Calculations on NaLi3SiO4 (I41/a) with r2SCAN meta-GGA yield a basal-plane hole effective mass of 11 m₀ and a hole eff. mass (c direction) of 19 m₀. With r2SCAN meta-GGA, we obtain for orthorhombic Ba(BrO3)2 (Fdd2) an a-axis hole effective mass of 4.4 m₀, a hole eff. mass (c direction) of 13 m₀ and a m_h* (∥ b) of 16 m₀.